Computed values

crystal, space group, system, experimental value, functional, remark, result
Tl2CdSnSe4, I-42m, -, -, r²SCAN+rVV10, -, EFG Vzz (Tl) -5.31 ×10²¹ V/m²; asymmetry parameter η of the Tl EFG tensor 0.22; EFG Vzz (Cd) -4.63 ×10²¹ V/m²; asymmetry parameter η of the Cd EFG tensor 0.00; EFG Vzz (Sn) -1.83 ×10²¹ V/m²; asymmetry parameter η of the Sn EFG tensor 0.00
silver bismuth zinc oxide AgBiZnO₄, Imma, -, -, HSE06+SOC, -, intrinsic S at room temperature -510 μV K⁻¹; intrinsic S at 600 K -258 μV K⁻¹; intrinsic S at 900 K -188 μV K⁻¹
yttrium manganese sulfide YMnS₃, Pnma, -, -, r2SCAN meta-GGA, -, atomic volume 18.6 Å^3/atom
NiCo3As3S5, R3, -, -, r2SCAN meta-GGA, -, absolute value of eQV_zz/h at the cobalt nucleus 34.9 MHz; highest nuclear quadrupole resonance frequency of cobalt 6.91 MHz; EFG Vzz (As) 22.8 ×10²¹ V/m²; asymmetry parameter η of the As EFG tensor 0.36; absolute value of eQV_zz/h at the arsenic nucleus 172 MHz; highest nuclear quadrupole resonance frequency of arsenic 87.7 MHz
potassium dysprosium oxide KDyO₂, R3̄m, -, "density 5.95 g/cm³ (α-NaFeO2 type, powder, directly measured, not X-ray density)", r2SCAN meta-GGA, 4f levels left out, E above hull 0.0 meV per atom; crystallographic density Dx 6.07 g/cm^3
LaTaN2O, Fmmm, -, -, r2SCAN meta-GGA, doubtful, harmonic mean of the directional hole effective masses 0.318 m_0
Sr₄As₂O, I4/mmm, free carriers (electrons), -, HSE06+SOC, -, "Seebeck coefficient (1e+18 cm⁻³ doping, 600 K) -444 μV K⁻¹; Seebeck coefficient (1e+19 cm⁻³ doping, 600 K) -251 μV K⁻¹; Seebeck coefficient (1e+20 cm⁻³ doping, 600 K) -95 μV K⁻¹"
film of orthorhombic ScAlN₂(110) [wurtzite (10-10)] on cubic lead titanate (110), -, -, -, r²SCAN+rVV10, -, work per unit area to separate the interface into two free surfaces 1.78 J/m2; minimum atom–atom distance between film and substrate 1.79 Å; dipole-induced potential shift at the interface 0.12 eV
dithallium oxide, R3̄m, -, -, HSE06+SOC, -, intrinsic thermopower at 600 K with a scattering rate proportional to the density of states -629 μV K⁻¹; intrinsic thermopower at 900 K with a scattering rate proportional to the density of states -440 μV K⁻¹
Ti-Au-Zn compound Ti₅Au₆Zn, Immm, -, -, r2SCAN meta-GGA, -, electronic density of states N(EF) with SO coupling 0.69 per eV per atom
Sc-Ti-Co compound Sc₄TiCo₅, P4/mmm, -, -, r2SCAN meta-GGA, -, orbital-resolved DOS at EF for Sc 3d (eV⁻¹ per Sc atom) 0.26; orbital-resolved DOS at EF for Ti 3d (eV⁻¹ per Ti atom) 0.48; orbital-resolved DOS at EF for Co 3d (eV⁻¹ per Co atom) 0.15
tantalum nickel telluride Ta₂NiTe₇, C2/m, -, -, r²SCAN+rVV10, -, average Bader volume per Ni atom 12.8 Å3; average Bader volume per Ta atom 15.1 Å3; average Bader volume per Te atom 32.4 Å3
boron nitride, F4̄3m, "interstitial Pt diffusion, zinc-blende, q = 0", -, r2SCAN meta-GGA, -, 3D migration energy barrier Em 4.33 eV
Al0.75Ga0.25N/Al0.875Ga0.125N on GaN(0001), -, -, -, HSE06+SOC, this method failed a lab check: barrier for holes, VBO (first layer relative to the second layer) 0.048 eV
scandium gold tin oxide Sc₄AuSnO, Cmcm, 119Sn Mössbauer spectrum, -, r2SCAN meta-GGA, -, Sn isomer shift relative to CaSnO₃ or SnO₂ 1.77 mm/s; ΔEQ(Sn) 0.35 mm/s; EFG Vzz (Sn) -4.18 ×10²¹ V/m²; asymmetry parameter η of the Sn EFG tensor 0.15
Bi2O2ICl, P4mm, -, -, r²SCAN+rVV10, -, Bi 6s electron count per atom (filled states) 1.8; occupied Bi 6s band center relative to the valence band maximum -9.14 eV; Bi 6p electron count per atom (filled states) 1.4; occupied Bi 6p band center relative to the valence band maximum -4.08 eV; O 2p electron count per atom (filled states) 5.0; occupied O 2p band center relative to the valence band maximum -3.46 eV
MgZnCoF6, P-31c, "(10-12) surface, ending in 2 F over 2 F and ZnCo", -, r²SCAN+U, -, filled surface-state position with respect to the VB maximum 0.43 eV; mean in-plane tensile surface stress 0.9 N/m
BaAc2H8, Immm, -, -, r2SCAN meta-GGA, -, "m*h,a 0.38 m_0; hole eff. mass (c direction) 0.94 m_0; effective hole mass parallel to b 1.7 m_0"
Sc-Ti-Ir compound ScTi₂Ir₉, P4/mmm, -, -, r2SCAN meta-GGA, -, absolute value of eQV_zz/h at the titanium nucleus 1.10 MHz; highest nuclear quadrupole resonance frequency of titanium 0.236 MHz
Sr-Mg-Sn compound SrMg₆Sn₂, P4/mmm, (0 0 1)-oriented surface, -, r2SCAN meta-GGA, -, r²SCAN adsorption energy E_ads of molecularly adsorbed H₂ -0.07 eV
cobalt gold telluride CoAuTe₄, P2/m, -, -, HSE06 hybrid DFT, -, max. abs. magnetic moment per Co atom (within atomic spheres) 0.80 μB; max. abs. magnetic moment per Te atom (within atomic spheres) 0.11 μB
tantalum nickel boride TaNiB, Cmcm, -, -, r2SCAN meta-GGA, -, K0 273 GPa
NaSrZr2Zn6, R3m, -, -, r²SCAN+rVV10, -, magnetic moment 0.00 μ_B/atom
La2Ru2Si2C, C2/m, -, -, r2SCAN meta-GGA, -, computed bandgap 0.00 eV